Computed values

BaHfN$_2$ in P4/nmm, La substituting for Ba; HSE06; transition level above valence band (+1/0) 2.29 eV; transition level below conduction band (+1/0) 0.00 eV
cadmium oxide in R3m; r2SCAN; rms displacement along one axis at 298 K (Cd) 0.130 Å; rms displacement along one axis at 298 K (O) 0.128 Å
In$_2$GaN$_3$ in P-3m1; r2SCAN; lowest optical phonon at the zone centre (negative if imaginary) 81.01 cm⁻¹; mean lattice thermal conductivity at 300 K 4.434 W/(m K); lattice thermal conductivity across the c axis at 300 K 4.268 W/(m K); lattice thermal conductivity along the c axis at 300 K 4.766 W/(m K); mean lattice thermal conductivity at 300 K with a single isotope of each element 4.439 W/(m K)
pentlandite-type Co$_8$RuS$_8$ (110) surface, terminated by half a plane of Co$_4$S$_4$, with Co$_4$RuS$_4$ and Co$_4$S$_4$ beneath; r2SCAN; work function 4.29 eV
IrPCl$_2$ in P3m1; r2SCAN+rVV10; energy above hull 0.0 meV/atom; cohesive energy 4.33 eV/atom; density 6.09 g/cm³; formation energy with spin-orbit coupling -0.876 eV/atom
LaCuS$_2$ in P2$_1$/c, Zr substituting for La; r2SCAN with HSE06 band edges (remark: further charges may be stable); zero phonon line (hole capture at charge 0) 1.66 eV; relaxation energy (hole capture at charge 0) 0.21 eV; mean phonon energy (hole capture at charge 0) 29 meV; lower bound on the Huang Rhys factor (hole capture at charge 0) 7.4; classical barrier to nonradiative capture (hole capture at charge 0) 2.48 eV; emission peak if radiative (hole capture at charge 0) 1.45 eV
iron trialuminide in P4$_2$/mnm, Al-site vacancy, site 4c at 0 0.5 0, in the growth that favours it most; r2SCAN with HSE06 band edges (remark: further charges may be stable); formation energy with Fermi level at valence band top (charge -2) 3.38 eV; formation energy with Fermi level at valence band top (charge -3) 4.12 eV
Nb2IrRh in P4/mmm; SevenNet-0 (machine-learned potential); lowest optical phonon at the zone centre (negative if imaginary) 61.74 cm⁻¹